Calculated properties

[r²SCAN+U] Mn3TeO8 (P1, #1): shear modulus μ = 85.3 GPa, Young's modulus = 221 GPa, lateral contraction ratio ν = 0.30, density = 5.63 g/cm³, bulk modulus −V(∂P/∂V) = 176 GPa, A^U = 0.78
[r²SCAN+rVV10] europium gold antimonide EuAuSb (P63/mmc, #194): shear modulus μ = 31.5 GPa, Young's modulus = 80.4 GPa, lateral contraction ratio ν = 0.28, density = 9.93 g/cm³, bulk modulus −V(∂P/∂V) = 53.5 GPa, A^U = 0.53